DFT results

r²SCAN predicts that La₄N₂S₃ (Pnnm, no. 58) has a constant-volume heat capacity (Cv, 50 K) of 55.8 J/(mol K), a constant-volume heat capacity (Cv, 100 K) of 123.3 J/(mol K), a constant-volume heat capacity (Cv, 200 K) of 181.8 J/(mol K), a constant-volume heat capacity (Cv, 298 K) of 201.6 J/(mol K), a constant-volume heat capacity (Cv, 600 K) of 218.7 J/(mol K) and a constant-volume heat capacity (Cv, 1000 K) of 222.3 J/(mol K).

PBEsol+DMFT gives PtPd3 (P-6m2) (on the lattice of PtAu3) a γ of 29.716 mJ/(mol K²).

r²SCAN predicts that Sr₂MgSn (Fm3̄m, no. 225) has an energy above the convex hull of 119 meV/atom, an E_coh of 2.59 eV atom⁻¹, a N(EF) of 0.28 per eV per atom, an unrenormalized Sommerfeld coefficient γ0 of 2.64 mJ/(mol K²), a mass density of 3.93 g cm⁻³ and a SOC-corrected formation energy of -0.454 eV atom⁻¹.

r²SCAN predicts that ThRhGeH (P4/nmm, no. 129) has an energy above the convex hull of 0.0 meV/atom, an E_coh of 5.28 eV atom⁻¹, a N(EF) of 0.43 per eV per atom, an unrenormalized Sommerfeld coefficient γ0 of 4.00 mJ/(mol K²), a mass density of 10.54 g cm⁻³ and a SOC-corrected formation energy of -0.882 eV atom⁻¹.

r²SCAN gives Sr₃In₃Al (C2/m, no. 12) an energy above the convex hull of 15 meV/atom, an E_coh of 2.82 eV atom⁻¹, a N(EF) of 0.63 per eV per atom, an unrenormalized Sommerfeld coefficient γ0 of 10.50 mJ/(mol K²) and a mass density of 4.64 g cm⁻³.

r²SCAN+rVV10 predicts that amorphous Si₂₉C₄₂H₂₉ (at.%, mass density 2.034 g cm⁻³) (remark: a learned potential made the glass) has a vibrational entropy at 300 K of 1.011 k_B per atom and a zero-point vibrational energy of 160 meV/atom.

r²SCAN+U predicts that CuMn₂(PO₄)₃ (P1̄, no. 2) has a phonon entropy Sph(50 K) of 20 J/(mol K), a phonon entropy Sph(100 K) of 70 J/(mol K), a phonon entropy Sph(200 K) of 187 J/(mol K), a phonon entropy Sph(298 K) of 290 J/(mol K), a phonon entropy Sph(600 K) of 531 J/(mol K) and a phonon entropy Sph(1000 K) of 740 J/(mol K).

r²SCAN predicts that garnet-type Ca₃Rh₂Ge₃O₁₂ has a constant-volume heat capacity (Cv, 50 K) of 38 J/(mol K), a constant-volume heat capacity (Cv, 100 K) of 136 J/(mol K), a constant-volume heat capacity (Cv, 200 K) of 286 J/(mol K), a constant-volume heat capacity (Cv, 298 K) of 370 J/(mol K), a constant-volume heat capacity (Cv, 600 K) of 458 J/(mol K) and a constant-volume heat capacity (Cv, 1000 K) of 484 J/(mol K).